According to PET-MAD-S 1.6+D3(BJ) (machine-learned potential), an ultrathin sheet of rhombohedral In2SeS (space group R3m) (1 layer) has a cleavage energy of 0.30 J/m².

At the rev-vdW-DF2 level, an ultrathin sheet of monoclinic HfZrS4 (space group C2/m) (2 layers) shows a cleavage energy of 0.34 J/m².

At the PBE+D3(BJ) level, a sheet of Ta4MoS10 (space group Cm) (1 layer) shows a cleavage energy of 0.55 J/m².

According to SevenNet-0+D3(BJ) (machine-learned potential), an ultrathin sheet of monoclinic MgZnCl4 (space group C2/m) (4 layers) has a cleavage energy of 0.19 J/m².

At the PET-OMat-S+D3(BJ) (machine-learned potential) level, a sheet of In3Ga3Se4Te2 (space group Cm) (1 layer) shows a cleavage energy of 0.30 J/m².

According to PBE+D3(BJ), an ultrathin sheet of rhombohedral WSSe (space group R3m) (4 layers) has a cleavage energy of 0.69 J/m².

At the PBE+D3 level, an ultrathin sheet of monoclinic Sb2OTe2 (space group C2/m) (1 layer) shows a cleavage energy of 0.40 J/m².

At the PET-MAD-S 1.6+D3(BJ) (machine-learned potential) level, an ultrathin sheet of hexagonal indium monotelluride (InTe) (space group P-6m2) (2 layers) shows a cleavage energy of 0.29 J/m².